Computed values

- fcc Ag (111) on monoclinic Sr2Ru3O10 (100): r²SCAN+rVV10 work of separation 0.926 J/m², shortest distance across 2.21 Å, contact potential 0.325 eV
- RhGdSi3 in I4mm: r²SCAN mean Bader basin volume (Gd) 16.9 Å³, mean Bader basin volume (Rh) 21.4 Å³, mean Bader basin volume (Si) 15.6 Å³
- rock-salt NdSb (100) on trirutile MgTa2O6 (100): r²SCAN+rVV10 shortest distance across 2.33 Å, interface dipole -1.00 eV
- AgSc6Te2 in Pnma: r²SCAN elastic constant (C44) 42.0 GPa, elastic constant (C55) 36.9 GPa, elastic constant (C66) 53.7 GPa